Calculated properties

Compound	Space group	Theory	Birefringence at 589 nm, if that lies below the direct gap	Refractive index at 589 nm, if that lies below the direct gap
SnZr₂O₅	P2₁/c	r²SCAN with independent particles and HSE06's gap, at 589 nm	0.088	2.27